1. delafossite AgFeO2 in R-3m: DFT-PBE unit cell volume (hexagonal axes) 151.9 Å³, number of formula units Z 3, volume per atom 12.66 Å³
2. MoB2 in I41/amd: LAK unit cell volume 106.2 Å³, number of formula units Z 4, volume per atom 8.846 Å³
3. WPt2Cu intermetallic in P4/mmm, tetragonal: r²SCAN+SOC unit cell volume (Z = 1) 57.42 Å³
4. Mn2Ni3 intermetallic in I4/mmm, tetragonal: DFT-PBEsol (remark: not the ground state; doubtful: it relaxed to a cell whose proportions differ from the given one's by over 8%) unit cell volume (10 atoms) 113.0 Å³, volume per atom 11.30 Å³
5. CsRbGeF4Br2 in I-4m2: TM unit cell volume 471.4 Å³, number of atoms in the cell 18
6. Au2Al3 in P-3m1: DFT-HSE06 unit cell volume 88.21 Å³, number of formula units Z 1
7. ScCu2Ga4 intermetallic in R-3m, rhombohedral: HSE12s unit cell volume (hexagonal axes) 339.9 Å³, number of formula units Z 3
8. actinium nickel osmium oxide (AcNiOsO6) in P312, trigonal: r²SCAN+U unit cell volume (9 atoms) 123.9 Å³
9. Bi1 Sb1 Te3 in C2/m, monoclinic: PBE+D3(BJ) unit cell volume (Z = 4) 631.0 Å³
10. B1 F4 N1 O1 in P2_12_12_1, orthorhombic: r²SCAN+rVV10 unit cell volume (Z = 4) 315.0 Å³
11. ScNbNi2Sn2 intermetallic in R3m, rhombohedral: DFT-r2SCAN unit cell volume (hexagonal axes, 18 atoms) 328.1 Å³, volume per atom 18.23 Å³
12. As2 Ca1 Ge1 in I-42d, tetragonal: DFT-PBEsol unit cell volume 397.6 Å³, number of atoms in the cell 16, volume per atom 24.85 Å³
13. AuRhTeBr2 in P21/m: r²SCAN+rVV10 unit cell volume (10 atoms) 270.2 Å³
14. wurtzite GaSb: DFT-r2SCAN unit cell volume (Z = 2) 115.4 Å³
15. BaMgO2 in P3121: PET-OMat-S (machine-learned potential) unit cell volume (12 atoms) 211.2 Å³
16. Hg1 Mg3 S2 Se2 in Pmm2, orthorhombic: DFT-PBE unit cell volume 206.5 Å³, number of atoms in the cell 8, volume per atom 25.81 Å³
17. Ge1 Mg2 O4 in Imma, orthorhombic: PET-OMAD-S (machine-learned potential) unit cell volume 292.1 Å³, number of formula units Z 4
18. copper iron aluminum oxide (Cu2FeAlO5) in Pna2_1, orthorhombic: r²SCAN+U unit cell volume (36 atoms) 352.1 Å³, volume per atom 9.780 Å³
19. tungsten manganese boride (W2Mn3B5) in Cmcm, orthorhombic: DFT-r2SCAN unit cell volume (Z = 4) 376.4 Å³, volume per atom 9.410 Å³
20. indium aluminum gallium arsenide (In2Al5GaAs8) in Imm2, orthorhombic: DFT-PBEsol unit cell volume 772.9 Å³, number of formula units Z 2, volume per atom 24.15 Å³
21. cubic TaC: PET-OMAD-S (machine-learned potential) unit cell volume 87.53 Å³, number of atoms in the cell 8, volume per atom 10.94 Å³
22. C15 LaNi2 in Fd-3m: SevenNet-l3i5 (machine-learned potential) unit cell volume 395.8 Å³, number of formula units Z 8
23. yttrium scandium indium nitride (Y2ScInN4) in Pmm2, orthorhombic: PET-OMat-S (machine-learned potential) unit cell volume 108.3 Å³, number of formula units Z 1
24. Co1 Ni1 O9 P2 Zn1 in Pnma, orthorhombic: r²SCAN+U unit cell volume (Z = 4) 630.0 Å³, volume per atom 11.25 Å³